Computed values

With r2SCAN meta-GGA, we obtain for TiPtCo2 (P2_1/m) a Co–neighbour distance averaged over the 12 closest atoms of 2.634 Å.